Q: What does r²SCAN+rVV10 give for amorphous Zn53In47 oxide (remark: a learned potential made the glass)?
A: The vibrational specific heat (harmonic, T = 500 K) is 0.472 kJ/(kg K) and the vibrational specific heat (harmonic, T = 600 K) is 0.484 kJ/(kg K).

Q: What does r2SCAN give for BaGe2F6 (space group C2/c)?
A: The band gap pressure coefficient is -22.3 meV/GPa, the computed derivative of the band gap with respect to ln V is 0.54 eV, the computed logarithmic volume derivative of the minimum direct bandgap is 1.56 eV and the incompressibility K is 24.2 GPa.